InAl5As6 (Cm)
functional: PBE
cell volume: 586.6 Å³
number of atoms in the cell: 24

Ga7AsSb6 (R3m)
functional: PET-OMat-S (machine-learned potential)
unit cell volume (hexagonal axes, 42 atoms): 1223 Å³

Be3HgTe4 (P-43m)
functional: PET-OMAD-S (machine-learned potential)
volume of the unit cell: 199.9 Å³
number of formula units Z: 1
volume per atom: 24.98 Å³

La2Zn3 (Fdd2)
functional: r2SCAN
volume of the unit cell (Z = 8): 950.4 Å³
volume per atom: 23.76 Å³